Computed values

## monoclinic zirconium dioxide (P2₁/c, No. 14), v_O–N_O pair
HSE results
remark: N_O–v_O(+6) may not be converged
μ_spin(q = +6): 1 μB